Computed values

Ba4In2O7 (Cmcm) | r2SCAN + SOC | spin splitting of the valence band 0.00 meV | linear spin-splitting coefficient for holes 0.00 eV Å | magnitude of the conduction-band spin splitting 0.00 meV | coefficient α of the linear-in-k spin splitting in the conduction band 0.00 eV Å
LaNpO6Rb2 (Fm-3m) | r2SCAN + SOC | spin splitting of the valence band 0.00 meV | linear spin-splitting coefficient for holes 0.00 eV Å | magnitude of the conduction-band spin splitting 0.00 meV | coefficient α of the linear-in-k spin splitting in the conduction band 0.00 eV Å
C8H10Cl2N6Zn (C2/c) | r2SCAN + SOC | spin splitting of the valence band 0.00 meV | linear spin-splitting coefficient for holes 0.00 eV Å | magnitude of the conduction-band spin splitting 0.00 meV | coefficient α of the linear-in-k spin splitting in the conduction band 0.00 eV Å
ordered ZrTe0.5Se1.5 (Cc) | r2SCAN + SOC | spin splitting of the valence band 0.00 meV | magnitude of the conduction-band spin splitting 0.00 meV | coefficient α of the linear-in-k spin splitting in the conduction band 0.06 eV Å